DFT results

HSE06 + spin-orbit coupling run on Ge2OF2 in C2/m, holes finished: highest power factor over relaxation time (300 K) = 20 ×10¹⁰ W/(m K² s), highest power factor over relaxation time (600 K) = 39 ×10¹⁰ W/(m K² s), highest power factor over relaxation time (900 K) = 51 ×10¹⁰ W/(m K² s)
HSE06 run on AgCsCl2 in R-3m finished: lattice constant a = 5.388 Å, lattice constant c = 23.86 Å, density = 2.588 g/cm³, mean distance to the nearest neighbour = 2.631 Å
r2SCAN run on PdCu2GeO5 in P2_1 finished: volume = 10.6 Å³/atom
a dielectric-dependent hybrid + spin-orbit coupling run on β-Al0.75In0.5Ga0.75O3/β-Al0.25Ga1.75O3 on β-Ga2O3(−201) finished: electron barrier from the first layer into the second = -0.044 eV, calculated first layer's gap = 4.969 eV, calculated second layer's gap = 5.247 eV
HSE06 run on Ba3InRuIrO9 in P63mc finished: electronic permittivity = 5.57, refractive index = 2.36, birefringence = 0.360, reflectance below the gap = 0.164, electronic polarisability = 30.4 Å³ per formula unit
r²SCAN+rVV10 run on TaP4S4Cl5 in P-1 finished: field gradient Vzz (Ta) = 12.6 ×10²¹ V/m², field gradient's asymmetry (Ta) = 0.09, quadrupole coupling size (Ta) = 965 MHz, highest NQR line (Ta) = 207 MHz
r2SCAN run on Ir3CrLa2As4 in P-4m2 finished: electrons per atom (filled shells, La 5d) = 2.2, band centre from the Fermi level (filled shells, La 5d) = -2.92 eV, electrons per atom (filled shells, La 4f) = 0.2, band centre from the Fermi level (filled shells, La 4f) = -1.84 eV, electrons per atom (filled shells, Cr 3d) = 5.0, band centre from the Fermi level (filled shells, Cr 3d) = -2.28 eV
r2SCAN run on Ta2MgO6 in P4_2/mnm, Co-for-Mg substitution, 1 of 4 replaced finished: substitution energy = 3.94 eV